{"formula": "Rh₄YSi₄", "sg": "I4/mmm, tetragonal", "xc": "the learned potential PET-MAD", "E(lowest other structure found) − E(crystal) from an ML potential at its own optimized geometries [meV per atom]": 40}